{"compound": "amorphous Al2SiO5", "method": "HSE06", "remark": "a learned potential made the glass", "calculated band gap including tail states [eV]": 5.74}
{"compound": "SiO2-La2O3-TiO2 glass (molar ratio 76.6:14.3:9.1)", "method": "HSE06", "remark": "a learned potential made the glass", "calculated band gap including tail states [eV]": 5.124}